Computed values

ordered Cd$_{0.25}$Zn$_{0.75}$Te$_{0.75}$Se$_{0.25}$ in #25; DFT-r2SCAN; volume: 28.5 A^3/atom
Na3MnPu3S8 in R-3m; DFT-r2SCAN; spontaneous magnetization: 0.59 T; P(E$_F$): 100 %